r2SCAN predicts that Fe2CoGe (space group P4/nmm) has a unit cell volume (Z = 2) of 92.88 Å³ and a volume per atom of 11.61 Å³.